* Zr2CuAs4 in P-4m2: r²SCAN+SOC unit cell volume 129.7 Å³, number of formula units Z 1, volume per atom 18.53 Å³
* BiScO3 in R3c: MACE-MPA-0 (machine-learned potential) volume of the conventional unit cell (hexagonal axes, 30 atoms) 427.5 Å³
* HfSnSe4 in P-4m2: GGA-PBE volume of the conventional unit cell 154.8 Å³, number of atoms in the cell 6, volume per atom 25.80 Å³
* Pd2AgZn6 in P-62m: vdW-DF3-opt2 cell volume 132.0 Å³, number of formula units Z 1
* MgCd3S3Se in Pmmm: HSE volume of the conventional unit cell 163.0 Å³, number of atoms in the cell 8
* FeAs2F12 in I-42d: PBE+U unit-cell volume 891.6 Å³, number of formula units Z 4, volume per atom 14.86 Å³
* Ti3Mo3Ge2Si in P-62m: mBEEF volume of the conventional unit cell 136.0 Å³, number of formula units Z 1
* Na2CdSnTe4 in I-4: GGA-PBEsol unit cell volume (16 atoms) 597.3 Å³
* Ge3Sn in P-3m1: PBEsol+SOC unit cell volume 207.5 Å³, number of formula units Z 2
* Pr2Ir3Ge5 in Ibam: r²SCAN unit-cell volume 746.8 Å³, number of atoms in the cell 40
* Tm2O2Se in P-3m1: GGA-PBEsol unit cell volume 81.97 Å³, number of atoms in the cell 5, volume per atom 16.39 Å³
* NbVRu3Sn2 in R3m: PET-OMAD-S (machine-learned potential) unit cell volume (hexagonal axes, Z = 3) 347.0 Å³
* ScZn2 in P63/mmc: r²SCAN unit-cell volume (12 atoms) 198.3 Å³
* GaAsSe3 in Cmc2_1: HSE06+D3 unit-cell volume 429.4 Å³, number of atoms in the cell 20
* La5CoSn in P4/mmm: GGA-PBEsol unit cell volume (Z = 1) 195.5 Å³
* V2O4F in C2/m: r²SCAN+U+rVV10 unit-cell volume (Z = 4) 360.9 Å³